- GeSiO4 (space group P2_12_12): PBEsol volume of the conventional unit cell (12 atoms) 101.5 Å³, volume per atom 8.458 Å³
- Ba2SrPbO (space group P4/mmm): PBE volume of the conventional unit cell 160.1 Å³, number of formula units Z 1
- PdNiZn2 (space group P4/mmm): PBE volume of the conventional unit cell (Z = 1) 53.18 Å³, volume per atom 13.29 Å³
- AgInSn (space group F-43m): LAK volume of the conventional unit cell (12 atoms) 324.8 Å³, volume per atom 27.07 Å³